Calculated properties

At the DFT (PBEsol) level, Yb (Fm-3m) (remark: doubtful) shows a cell volume (4 atoms) of 147.6 Å³ and a volume per atom of 36.91 Å³.

According to DFT (PBE), Sc2Fe3Co (P63/mmc) has a cell volume of 169.4 Å³, a number of formula units Z of 2 and a volume per atom of 14.12 Å³.